Computed values

ZnAl2O4 spinel in Fd-3m by SCAN => conventional cell volume 524.2 Å³, number of atoms in the cell 56, volume per atom 9.360 Å³
ScNiBO4 in Pmc21, #26 by PBE+U => unit cell volume 291.8 Å³, number of formula units Z 4